Calculated properties

- FrLuSe2 in R-3m: r2SCAN+rVV10 volume 31.4 Å³ per atom
- Ba2MgGa3Al4 in P-4m2, no. 115: r2SCAN meta-GGA states at the Fermi level 0.24 per eV per atom
- NaSr2Cd2Sb3 in Pnma, no. 62: r2SCAN+rVV10 volume 30.4 Å³ per atom
- (311) bcc Au surface, 12.2 Å thick film: r2SCAN+SOC (remark: doubtful: it includes the strain energy of another functional's geometry) surface energy 0.89 J/m² [experimental value: Au (Fm-3m): mean surface energy = 1.41 J/m² (near melting point)]
- CaHf2Pd9 in P4/mmm, no. 123: r2SCAN meta-GGA unscreened plasma energy of free electrons 3.53 eV, lowest plasmon 9.56 eV, sunlight absorbed by an opaque piece 48 %, daylight through a 10 nm film 11 %, width of hyperbolic range 0.00 eV, mean interband ε2 from 800 to 2500 nm 13
- amorphous Si0.65Mg0.35O0.567N0.722: r2SCAN+rVV10 (remark: a learned potential made the glass) harmonic heat capacity (100 K) 0.223 J/(g K), harmonic heat capacity (150 K) 0.391 J/(g K), harmonic heat capacity (200 K) 0.537 J/(g K), harmonic heat capacity (250 K) 0.659 J/(g K), harmonic heat capacity (300 K) 0.759 J/(g K), harmonic heat capacity (400 K) 0.904 J/(g K)
- NaPd3Tl5 in P6/mmm, no. 191: r2SCAN meta-GGA net moment 0.00 μB per atom
- Sn2Se3 in R-3c, no. 167: r2SCAN+rVV10 interband ε2 (3 eV) 9.6, interband ε2 (5 eV) 9.4